Simulation summary

[G0W0 from r2SCAN, before the exciton] CsPb2Nb3O10 in Pmc21, No. 26: calculated G₀W₀ quasiparticle gap (excitonic effects neglected) = 3.34 eV
[G0W0 from r2SCAN, before the exciton] KSiBO4 in Cm, No. 8: calculated G₀W₀ quasiparticle gap (excitonic effects neglected) = 8.50 eV
[G0W0 from r2SCAN, before the exciton] Li2BaSnS4 in I-42m, No. 121: calculated G₀W₀ quasiparticle gap (excitonic effects neglected) = 4.33 eV
[G0W0 from r2SCAN, before the exciton] β-CaB4O7: calculated G₀W₀ quasiparticle gap (excitonic effects neglected) = 10.65 eV